When Sn2GeS4 in Cm is calculated with r²SCAN+rVV10, the dNN(Ge–S) is 2.19 Å and the dNN(Sn–S) is 2.68 Å.
When Sr21In8Pb7 in Fm-3m is calculated with DFT (r2SCAN), the In 5s PDOS per atom integrated over occupied states is 1.4, the occupied In 5s band centre relative to EF is -4.82 eV, the In 5p PDOS per atom integrated over occupied states is 2.9, the occupied In 5p band centre relative to EF is -1.35 eV, the Pb 6s PDOS per atom integrated over occupied states is 1.8 and the occupied Pb 6s band centre relative to EF is -7.71 eV.
We ran DFT (r2SCAN) on Cs2SrCd2O4 in C2/m and found that its mean atomic volume is 21.3 A^3/atom.
We ran DFT-PBEsol on Hf5Co4Ge in P4/mmm and found that its average DOS within approximately ±0.2 eV of the Fermi level is 0.902 states/eV per atom and its spin polarisation in the vicinity of the Fermi level is -11.23 %.
When CrIrTe in Cmcm (+3.6% shear strain between [010] and [001]) is calculated with PBEsol+DMFT, the computed bandgap is 0.00 eV.
When conduction electrons in SrCuSbOSe2 in P2_1/m is calculated with r²SCAN + SOC (remark: The undoped crystal's own electrons and holes change the coefficient by 10 μV/K or more up to 10¹⁸ per cm³ at 900 K, and the second set's often at heavier doping and lower temperature too. Those values hang on the gap, and on giving electrons and holes the same relaxation time. r2SCAN usually makes a gap too narrow. HSE06 gives these bands a gap of 1.78 eV), the maximum power factor divided by relaxation time at 300 K is 11 ×10¹⁰ W/(m K² s), the maximum power factor divided by relaxation time at 600 K is 21 ×10¹⁰ W/(m K² s) and the maximum power factor divided by relaxation time at 900 K is 30 ×10¹⁰ W/(m K² s).
We ran DFT (r2SCAN) on PdRh2Te2 in Ibam and found that its C_abs/V of a small sphere in water (400–700 nm) is 16 μm²/μm³ and its C_abs/V of a small sphere in water (700–1350 nm) is 4.5 μm²/μm³.
We ran DFT-PBEsol on Ga3Al3As2Sb4 in P3m1 and found that its ΔHf is -0.14 eV atom⁻¹.
We ran DFT (r2SCAN) on SmPt4Al6 in P-6m2 and found that its rigidity modulus is 58 GPa and its modulus of elasticity in tension is 154 GPa.
We ran hybrid DFT (HSE06) on Sr2SiF8 in C2/m and found that its computed smallest valence-to-conduction band gap at the same k-point is 8.901 eV.
When AgGaSO in I2_12_12_1 is calculated with DFT (r2SCAN), the electron band mass is 0.19 m0.
When Cu3Mg2SbO6 in R-3c is calculated with DFT (r2SCAN), the largest eigenvalue of κ_lat (r2SCAN, phonon BTE, T = 300 K) is 17.67 W/mK.
When La2NP in P4/nmm (2 GPa) is calculated with DFT-PBEsol, the average DOS within approximately ±0.2 eV of the Fermi level is 0.172 states/eV per atom.
We ran DFT (r2SCAN) on LaC2AtO6 in C2/c and found that its La 5d PDOS per atom integrated over occupied states is 1.0, its lanthanum 5d band centre (filled states only, valence band top at zero) is -4.64 eV, its La 4f PDOS per atom integrated over occupied states is 0.2, its lanthanum 4f band centre (filled states only, valence band top at zero) is -3.23 eV, its C 2p PDOS per atom integrated over occupied states is 1.4 and its carbon 2p band centre (filled states only, valence band top at zero) is -6.62 eV.
We ran DFT (r2SCAN) on Y7Zn2H10 in I4/mmm and found that its B0 is 77 GPa.
We ran DFT (r2SCAN) on NiAuGa in C2/m and found that its average volume of nickel atoms by Bader partitioning is 11.5 Å3, its average volume of gold atoms by Bader partitioning is 20.1 Å3 and its average volume of gallium atoms by Bader partitioning is 11.9 Å3.
When a complex of a substitutional Ta impurity at the Sn site and a vacancy on the Sn sublattice (TaSn–VSn) in rutile tin(IV) oxide in P4_2/mnm is calculated with DFT (r2SCAN) (remark: the host may rearrange around Ta_Sn–v_Sn(0); Ta_Sn–v_Sn can rearrange into a lower defect; the host may rearrange around v_Sn(-1); v_Sn can rearrange into a lower defect), the complex binding energy (positive = bound) for (Ta_Sn–V_Sn)^{×} from Ta_Sn^{•} + V_Sn′ is 2.01 eV.
When LaCeAg2O2Te2 in P4mm is calculated with DFT (r2SCAN), the magnetic moment is 0.00 μ_B/atom.
We ran DFT (r2SCAN) on Tl2Mn2TiS6 in C2/m and found that its average Tl Bader charge is 0.64 e, its average Mn Bader charge is 1.34 e, its average Ti Bader charge is 1.88 e and its average S Bader charge is -0.97 e.
When MnPtZn2 in I4/mmm is calculated with r²SCAN + SOC, the magnetic anisotropy constant K is 4.17 MJ/m³ and the magnetic anisotropy ΔE is 1.5 meV per magnetic atom.
We ran r²SCAN+DMFT at 600 K with a fixed double counting, paramagnetic on MgTiNi in P4/nmm and found that its DMFT gap in the paramagnetic phase is 0.0 eV, its mass enhancement m*/m from DFT+DMFT is 1.20, its electronic specific heat coefficient γ per formula unit from dynamical mean-field theory is 6.8 mJ/(mol K²), its largest single-axis instantaneous local moment from dynamical mean-field theory is 1.63 μB and its maximum persistent local magnetic moment along one axis in the paramagnetic state (DMFT) is 0.10 μB.
When Pt3RhO5 in P2/m is calculated with DFT (r2SCAN), the mass density is 11.89 g/cm³, the energy above the convex hull of competing phases is 78 meV/atom, the cohesive energy per atom is 4.65 eV atom⁻¹ and the DOS at the Fermi level is 0.34 per eV per atom.
We ran hybrid DFT (HSE06) on a substitutional B impurity at the Ga site (BGa) in amorphous gallium-oxygen (40 at.% Ga and 60 at.% O) (remark: this method failed its lab check; a learned potential made the glass; the carrier often lies away from the defect) and found that its site-to-site spread (1σ) of the (+1/0) transition level above the valence band maximum is 0.16 eV.
When LiCdPSe4 in I-4 is calculated with optB88-vdW, the electron band mass is 1.32 m0.
When UBrF2 in Cmcm is calculated with r²SCAN+U, the electron m* (∥ a) is 3.4 m0, the electron effective mass along the b axis is 7.1 m0 and the c-axis electron effective mass is 9.8 m0.
When Rb2CuBr4 in P4/mmm is calculated with r²SCAN+rVV10, the hole effective mass in the ab plane is 2.1 m0.
We ran DFT (r2SCAN) on sodium orthoplumbate (Na4PbO4) in P-1 and found that its stiffness coefficient c11 is 84.6 GPa, its stiffness coefficient c12 is 30.3 GPa, its stiffness coefficient c13 is 34.0 GPa, its stiffness coefficient c22 is 85.9 GPa, its stiffness coefficient c23 is 33.0 GPa and its stiffness coefficient c33 is 83.6 GPa.
We ran DFT (r2SCAN) on Tl2SnF6 in P-3m1 and found that its dNN(Sn–F) is 1.98 Å and its dNN(Tl–F) is 2.87 Å.
When BaMgSiSn2 in I-4m2 is calculated with DFT (r2SCAN), the softest optical mode frequency at q = 0 (negative if unstable) is 33.34 1/cm.
When rhodium orthophosphate (RhPO4) in Imma is calculated with DFT (r2SCAN), the computed bandgap is 1.51 eV.
When Mg2V2O7 in C2/m (-1.5% biaxial strain in the (100) plane) is calculated with DFT (r2SCAN), the softest optical mode frequency at q = 0 (negative if unstable) is 57.92 1/cm, the ⟨ε∞⟩ is 4.021 and the n∞ (orientational average) is 2.005.
When Sr2LaAg3 in Cmmm is calculated with DFT (r2SCAN), the electric field gradient Vzz at La is -0.83 ×10²¹ V/m², the La-site field-gradient asymmetry parameter is 0.70, the magnitude of the La quadrupole coupling constant is 4.14 MHz and the highest zero-field quadrupole resonance frequency of the La nuclei is 0.842 MHz.